{"compound": "ZnAuAgSiS4", "space_group": "I-4", "system": "+2% biaxial strain in the (001) plane", "method": "GLLB-SC", "remark": "doubtful", "mh* (harmonic average over directions) [mₑ]": 1.047}
{"compound": "ScK3Si2O7", "space_group": "P63/mmc", "system": "hole carriers", "method": "r2SCAN with spin–orbit coupling", "S at carrier concentration 1e+18 cm⁻³ and T = 600 K [μV/K]": 698, "S at carrier concentration 1e+19 cm⁻³ and T = 600 K [μV/K]": 500, "S at carrier concentration 1e+20 cm⁻³ and T = 600 K [μV/K]": 303, "S at carrier concentration 1e+21 cm⁻³ and T = 600 K [μV/K]": 130}
{"compound": "ordered Ge0.5Si0.5C", "space_group": "P-6m2", "system": "+1% uniaxial strain along [1-100]", "method": "rev-vdW-DF2", "lowest zone-center optical phonon frequency (negative if imaginary) [cm-1]": 42.93, "mean phonon thermal conductivity κph at a temperature of 300 K [W/(m K)]": 54.87, "lattice contribution to the thermal conductivity normal to the c axis at 300 K [W/(m K)]": 81.47, "lattice contribution to the c-axis thermal conductivity at 300 K [W/(m K)]": 1.681, "average lattice thermal conductivity of the isotopically pure crystal at 300 K [W/(m K)]": 58.02}
{"compound": "B1 AlN", "method": "HSE", "longitudinal sound velocity vl (polycrystalline) [km s⁻¹]": 12.03, "polycrystalline transverse sound velocity [km s⁻¹]": 7.605, "Debye temperature from elastic constants [K]": 1236, "experimental value": "AlN (P63mc): longitudinal speed of sound = 10.73 km/s (ceramic, sample density 3.254 g/cm3), transverse speed of sound = 6.27 km/s (ceramic, density 3.23 g/cm3); AlN (wurtzite, P63mc): Debye temperature = 1150 K"}
{"compound": "ordered Ba3As0.5P1.5", "space_group": "R3", "method": "r²SCAN", "remark": "signs depend on the cell's orientation", "second-harmonic generation coefficient d33 [pm/V]": -4.54, "second-harmonic generation coefficient d31 [pm/V]": -1.92, "second-harmonic generation coefficient d22 [pm/V]": -1.49, "second-harmonic generation coefficient d11 [pm/V]": -0.65}
{"compound": "V2SiO4", "space_group": "Fd-3m", "method": "r2SCAN linear response", "linear-response Curie–Weiss temperature ΘCW [K]": -1934}
{"compound": "alpha-USrO4", "method": "GGA-PBEsol", "unit cell dimension a [Å]": 3.891, "lattice constant c [Å]": 18.47, "experimental value": "a = 3.99, c = 18.37 Å"}
{"compound": "CrVO4-type VPO4", "system": "(112)-oriented surface, terminated by O over O, from the bulk band edges", "method": "r2SCAN+U", "E_vac − E_VBM [eV]": 6.57}